Simulation summary

formula & symmetry & case & theory & result \\
\hline
orthorhombic CuP2Se & Pbca & iodine replacing selenium, at the chemical potential limit most favorable to the defect & r2SCAN+rVV10 with HSE06 band edges & defect formation energy of the +1 charge state for E_F at the valence band edge 1.07 eV; defect formation energy of the 0 charge state for E_F at the valence band edge 1.68 eV \\
monoclinic CsCoHP3O10 & C2 & - & r2SCAN+U & average Bader charge of Cs 0.94 e; average Bader charge of Co 1.92 e; average Bader charge of H 0.67 e; average Bader charge of P 3.88 e; average Bader charge of O -1.52 e \\